Formula & Symmetry & Case & Functional & Lowest Γ-point phonon frequency excluding acoustic modes (imaginary reported as negative) [cm^-1] \\
\hline
BaLa$_{2}$Ni & R3m & - & PBEsol & 28.92 \\
V$_{2}$Ni & Fmmm & -1% isotropic strain within the (010) plane & PET-OMat-S (machine-learned potential) & 128.6 \\
MgScPtAu & F-43m & on the lattice of MgScPtCu & LDA & 91.69 \\
CaLaRu$_{2}$Sn$_{2}$ & P4mm & +4.5% isotropic strain within the (001) plane & r2SCAN & 68.67 \\
lead(II) oxide & I4/m & - & rVV10 & 26.70 \\
β-MoB & Cmcm & - & MACE-MPA-0 (machine-learned potential) & 172.5 \\
ordered AlSi$_{0.25}$Ge$_{0.75}$P & Cm & -1% isotropic strain within the (001) plane & PBEsol & 61.28 \\
K2AlTlTe4 & I-42m & - & r2SCAN & 44.45 \\